DFT results

Within r²SCAN+U, the cobalt tin fluoride CoSnF$_{6}$ (space group R$\bar{3}$) is found to have a cell volume V (hexagonal axes, 24 atoms) of 322.1 Å³ and a volume per atom of 13.42 Å³. ordered In$_{0.5}$Ga$_{0.5}$Se (space group P$\bar{1}$) was studied in PET-OMat-S (machine-learned potential), where its volume of the conventional unit cell (8 atoms) equals 234.1 Å³. Pt$_{2}$Se$_{3}$Te$_{3}$Zr (space group P3m1) was studied in rev-vdW-DF2, where its conventional cell volume (9 atoms) equals 226.4 Å³ and its volume per atom equals 25.15 Å³. the tin oxide SnO$_{2}$ (space group P6$_{2}$22) was studied in rigid-ion Morse (force field), where its cell volume (Z = 3) equals 216.3 Å³. spinel CdIn$_{2}$Se$_{4}$ was studied in r²SCAN+rVV10, where its conventional cell volume (56 atoms) equals 1476 Å³. SrScAlTeSe₃ (space group Aem2, #39) was studied in DFT-PBEsol, where its unit cell volume (Z = 4) equals 792.9 Å³ and its volume per atom equals 28.32 Å³. fluorite O$_{2}$Si was studied in DFT (r2SCAN), where its unit-cell volume (12 atoms) equals 93.04 Å³. MoRuFe2 (space group P4/mmm) was studied in DFT-PBEsol (remark: not the ground state), where its unit cell volume equals 48.78 Å³ and its number of atoms in the cell equals 4. Within DFT (LDA), BaCaZnTe3 (space group Cmcm) is found to have a volume of the unit cell (Z = 4) of 723.9 Å³ and a volume per atom of 30.16 Å³. ordered Ta$_{2.5}$Nb$_{0.5}$Ir (space group P$\bar{4}$m2) was studied in DFT (r2SCAN), where its conventional cell volume equals 135.9 Å³ and its number of atoms in the cell equals 8. O$_{8}$Si$_{2}$TiZr (space group Immm) was studied in WC, where its unit-cell volume equals 234.4 Å³ and its number of formula units Z equals 2. the barium strontium titanium oxide BaSrTi$_{2}$O$_{6}$ (space group Imm2) was studied in PET-MAD-S 1.6 (machine-learned potential), where its conventional cell volume equals 249.6 Å³, its number of atoms in the cell equals 20 and its volume per atom equals 12.48 Å³. Within GFN1-xTB (tight binding), SiGe (space group Pmm2) is found to have a unit cell volume of 277.3 Å³ and a number of formula units Z of 6. LiYCd2Te4 (space group P3m1) was studied in r²SCAN+rVV10, where its unit cell volume equals 266.2 Å³ and its number of formula units Z equals 1. Within DFT-PBE, the cobalt nickel silicide CoNi$_{2}$Si$_{6}$ (space group P$\bar{3}$m1) is found to have a unit-cell volume (9 atoms) of 117.9 Å³ and a volume per atom of 13.10 Å³. La6LuScO2 (space group Fm-3m) was studied in DFT (r2SCAN), where its unit-cell volume equals 1090 Å³ and its number of atoms in the cell equals 40. Sc6MgIn (space group P4/mmm) was studied in DFT (r2SCAN), where its cell volume equals 190.2 Å³, its number of atoms in the cell equals 8 and its volume per atom equals 23.77 Å³. Within DFT (r2SCAN), the actinium platinum silicide AcPt$_{2}$Si$_{2}$ (space group P4/nmm) is found to have a unit-cell volume of 192.1 Å³ and a number of atoms in the cell of 10. the cesium rubidium copper oxide CsRb$_{3}$Cu$_{2}$O$_{4}$ (space group Amm2) was studied in DFT (r2SCAN), where its unit cell volume (20 atoms) equals 470.7 Å³. the cerium iron germanide CeFeGe$_{2}$ (space group Cmcm) was studied in MS0, where its volume of the unit cell (16 atoms) equals 282.1 Å³ and its volume per atom equals 17.63 Å³. Within r²SCAN+rVV10, C$_{6}$PSr$_{2}$ (space group P$\bar{6}$m2) is found to have a unit cell volume of 138.3 Å³ and a number of atoms in the cell of 9. PdNpBr6 (space group C2/m) was studied in r²SCAN+rVV10, where its unit cell volume equals 499.8 Å³ and its number of formula units Z equals 2. B1 NSc was studied in revPBE, where its volume of the conventional unit cell (Z = 4) equals 93.36 Å³. In2Al5Sb6As (space group R3m) was studied in LAK, where its conventional cell volume (hexagonal axes) equals 1324 Å³ and its number of atoms in the cell equals 42.